{"formula": "Sb1 Ti2", "sg": "Pnma", "xc": "r²SCAN", "unit cell volume (Z = 4) [Å³]": 225.7}
{"formula": "GeBiSbSe4", "sg": "R3m", "xc": "LDA", "unit-cell volume (hexagonal axes) [Å³]": 534.2, "number of formula units Z": 3}